Calculated properties

Calculations on AlOTi₃ in Cmcm with r2SCAN yield an average volume per atom of 13.7 Å³/atom. Calculations on Cu₂La₆Zn in Immm with r2SCAN yield a DOS at the Fermi level of 1.14 per eV per atom. With HSE06, we obtain for the strontium–silicon complex (Sr(Hf)–Si(Hf)) in HfO₂ in Pca2₁ (remark: the host may rearrange around Si_Hf–Sr_Hf(0)) a complex binding energy (Si(Hf)⁰ + Sr(Hf)⁰ → (Si(Hf)-Sr(Hf))⁰, energy cost of separating the pair) of 1.75 eV. Calculations on a sheet of ZrS2 with LDA (remark: without LO-TO splitting) yield a highest Γ-point phonon frequency of 349 1/cm. Calculations on Br₂ITi in Ama2 with optPBE-vdW yield a DOS within ~0.4 eV of EF of 1.103 states/eV per atom and a maximum local spin moment of 0.145 μ_B. Experimentally, unstrained O3W (P21/c) has an electron mass of 0.9 m_e (298 K, approximate value). Calculations on monoclinic O₃W in P2₁/c (+1.5% shear, axes [010] and [001]) with r²SCAN+SOC yield a me* of 0.43 m_e. With r²SCAN+rVV10, we obtain for an Ag (110)/BeTe (110) junction a minimum distance across the interface d_min of 2.45 Å and an interface dipole of -0.23 eV. With r2SCAN, we obtain for NaCl-type ScSe a mean on-site force constant Φii of Sc of 71 N/m and a mean on-site force constant Φii of Se of 130 N/m. Calculations on Ge₂PbSn in Pmc2₁ with MACE-MPA-0 (machine-learned potential) yield a bulk modulus of 39 GPa. Calculations on Ga₀.₅In₀.₅As/Al₀.₆₈₇₅In₀.₃₁₂₅As, coherently strained to (001)-oriented InP with HSE06+SOC yield a ΔEc (second layer relative to the first layer) of 0.761 eV, a ΔEv (first layer relative to the second layer) of 0.296 eV, a theoretical band gap Eg of the first layer of 0.652 eV and a theoretical band gap Eg of the second layer of 1.71 eV. With r2SCAN, we obtain for a (112)-oriented surface of CaBe2Ge2-type Ir₂PrSi₂ a surface energy σ of 1.62 J/m2. Calculations on Rh₄RuY₅ in P4/mmm with r2SCAN yield a dNN(Y–Rh) of 2.93 Å and a dNN(Y–Ru) of 2.93 Å. Calculations on MgTiRuIr in F-43m (+2% biaxial strain in the (111) plane) with PBEsol+DMFT yield a theoretical bandgap energy of 0.00 eV. With r²SCAN+rVV10 shifted to the HSE06 gap, we obtain for AcLi₂PuSe₄ in P2/m a theoretical blueshift of the absorption onset from the bandgap of 0.36 eV, a direct optical absorption onset E_onset at 10 μm⁻¹ of 2.73 eV, a coefficient of direct absorption for 589 nm light of 0.00 per μm and a photovoltaic efficiency limit of a 0.5 μm film from direct optical transitions of 9.0 %. Calculations on Co₄Zn₈Zr in I4/mmm with r²SCAN+SOC yield a Co orbital moment for magnetization along the c axis of 0.070 μ_B and a mL(Co) with spins along the a direction of 0.068 μ_B. Calculations on PtSiV in Pnma with r2SCAN yield an elastic constant C44 of 105 GPa, an elastic constant C55 of 108 GPa and an elastic constant C66 of 115 GPa.